Within r2SCAN+rVV10, amorphous Al95Sr5 oxide (remark: a learned potential made the glass) is found to have a glass-limit thermal conductivity at 300 K from Cahill's formula of 1.4 W/(m K), a high-temperature amorphous limit of thermal conductivity (Cahill–Pohl) of 1.9 W/(m K), a longitudinal elastic wave speed of 7.91 km s⁻¹ and a v_T of 4.36 km s⁻¹.
Within r2SCAN+rVV10, melt-quenched amorphous silicon oxynitride (N/(N+O) = 0.25) (remark: a learned potential made the glass; the cells have voids) is found to have a glass-limit thermal conductivity at 300 K from Cahill's formula of 1.2 W/(m K), a high-temperature amorphous limit of thermal conductivity (Cahill–Pohl) of 1.4 W/(m K), a longitudinal elastic wave speed of 6.77 km s⁻¹ and a v_T of 3.99 km s⁻¹.
melt-quenched amorphous Zr0.68Hf0.16Y0.16O1.92 was studied in r2SCAN+rVV10 (remark: a learned potential made the glass), where its glass-limit thermal conductivity at 300 K from Cahill's formula equals 1.0 W/(m K), its high-temperature amorphous limit of thermal conductivity (Cahill–Pohl) equals 1.2 W/(m K), its longitudinal elastic wave speed equals 5.56 km s⁻¹ and its v_T equals 2.96 km s⁻¹.
Within r2SCAN+rVV10, amorphous Pb29Zn17La10Te44 oxide (remark: a learned potential made the glass) is found to have a glass-limit thermal conductivity at 300 K from Cahill's formula of 0.49 W/(m K), a high-temperature amorphous limit of thermal conductivity (Cahill–Pohl) of 0.50 W/(m K), a longitudinal elastic wave speed of 2.92 km s⁻¹ and a v_T of 1.54 km s⁻¹.
melt-quenched amorphous Si0.71Mg0.29O1.71 was studied in r2SCAN+rVV10 (remark: a learned potential made the glass), where its glass-limit thermal conductivity at 300 K from Cahill's formula equals 1.1 W/(m K), its high-temperature amorphous limit of thermal conductivity (Cahill–Pohl) equals 1.3 W/(m K), its longitudinal elastic wave speed equals 6.13 km s⁻¹ and its v_T equals 3.53 km s⁻¹.
melt-quenched amorphous Te0.66As0.22Se0.12 was studied in r2SCAN+rVV10 (remark: a learned potential made the glass; its conductivities tend to be high), where its glass-limit thermal conductivity at 300 K from Cahill's formula equals 0.24 W/(m K), its high-temperature amorphous limit of thermal conductivity (Cahill–Pohl) equals 0.24 W/(m K), its longitudinal elastic wave speed equals 2.18 km s⁻¹ and its v_T equals 1.19 km s⁻¹.
amorphous Si33Te67 was studied in r2SCAN+rVV10 (remark: a learned potential made the glass; its conductivities tend to be high), where its glass-limit thermal conductivity at 300 K from Cahill's formula equals 0.23 W/(m K), its high-temperature amorphous limit of thermal conductivity (Cahill–Pohl) equals 0.24 W/(m K), its longitudinal elastic wave speed equals 2.22 km s⁻¹ and its v_T equals 1.21 km s⁻¹.
amorphous Ta68Hf32 oxide was studied in r2SCAN+rVV10 (remark: a learned potential made the glass), where its glass-limit thermal conductivity at 300 K from Cahill's formula equals 0.75 W/(m K), its high-temperature amorphous limit of thermal conductivity (Cahill–Pohl) equals 0.81 W/(m K), its longitudinal elastic wave speed equals 4.00 km s⁻¹ and its v_T equals 2.19 km s⁻¹.
Within r2SCAN+rVV10, melt-quenched amorphous Zn0.6Ga0.15Sn0.14In0.11O1.27 (remark: a learned potential made the glass) is found to have a glass-limit thermal conductivity at 300 K from Cahill's formula of 1.0 W/(m K), a high-temperature amorphous limit of thermal conductivity (Cahill–Pohl) of 1.1 W/(m K), a longitudinal elastic wave speed of 5.38 km s⁻¹ and a v_T of 2.71 km s⁻¹.
Within r2SCAN+rVV10, amorphous Hf59Zr41 oxynitride with 27% N (remark: a learned potential made the glass) is found to have a glass-limit thermal conductivity at 300 K from Cahill's formula of 0.96 W/(m K), a high-temperature amorphous limit of thermal conductivity (Cahill–Pohl) of 1.1 W/(m K), a longitudinal elastic wave speed of 5.20 km s⁻¹ and a v_T of 2.70 km s⁻¹.
amorphous Si46S40Te14 was studied in r2SCAN+rVV10 (remark: a learned potential made the glass; its conductivities tend to be high), where its glass-limit thermal conductivity at 300 K from Cahill's formula equals 0.42 W/(m K), its high-temperature amorphous limit of thermal conductivity (Cahill–Pohl) equals 0.43 W/(m K), its longitudinal elastic wave speed equals 3.37 km s⁻¹ and its v_T equals 1.96 km s⁻¹.
melt-quenched amorphous Te0.46Ge0.27Ga0.14Si0.13 was studied in r2SCAN+rVV10 (remark: a learned potential made the glass; its conductivities tend to be high), where its glass-limit thermal conductivity at 300 K from Cahill's formula equals 0.35 W/(m K), its high-temperature amorphous limit of thermal conductivity (Cahill–Pohl) equals 0.36 W/(m K), its longitudinal elastic wave speed equals 2.89 km s⁻¹ and its v_T equals 1.66 km s⁻¹.
melt-quenched amorphous Sb0.39Se0.28S0.19Te0.14 was studied in r2SCAN+rVV10 (remark: a learned potential made the glass; its conductivities tend to be high), where its glass-limit thermal conductivity at 300 K from Cahill's formula equals 0.27 W/(m K), its high-temperature amorphous limit of thermal conductivity (Cahill–Pohl) equals 0.28 W/(m K), its longitudinal elastic wave speed equals 2.36 km s⁻¹ and its v_T equals 1.26 km s⁻¹.
Within r2SCAN+rVV10, melt-quenched amorphous Si0.57Sr0.24Al0.19O1.67 (remark: a learned potential made the glass) is found to have a glass-limit thermal conductivity at 300 K from Cahill's formula of 0.94 W/(m K), a high-temperature amorphous limit of thermal conductivity (Cahill–Pohl) of 1.1 W/(m K), a longitudinal elastic wave speed of 5.26 km s⁻¹ and a v_T of 2.97 km s⁻¹.
amorphous Sn65In24Zn11 oxide was studied in r2SCAN+rVV10 (remark: a learned potential made the glass), where its glass-limit thermal conductivity at 300 K from Cahill's formula equals 0.94 W/(m K), its high-temperature amorphous limit of thermal conductivity (Cahill–Pohl) equals 1.0 W/(m K), its longitudinal elastic wave speed equals 5.09 km s⁻¹ and its v_T equals 2.60 km s⁻¹.
Within r2SCAN+rVV10, amorphous Sn71Si29 oxide (remark: a learned potential made the glass) is found to have a glass-limit thermal conductivity at 300 K from Cahill's formula of 0.92 W/(m K), a high-temperature amorphous limit of thermal conductivity (Cahill–Pohl) of 1.0 W/(m K), a longitudinal elastic wave speed of 4.92 km s⁻¹ and a v_T of 2.67 km s⁻¹.